crystal & space group & method & (ρλ)_max (worst transport axis) [×10⁻¹⁶ Ω m²] \\
\hline
BaCuAg & P-6m2 & r2SCAN meta-GGA & 28.4 \\
In3Ga2Sn3 & Immm & r2SCAN meta-GGA & 9.35 \\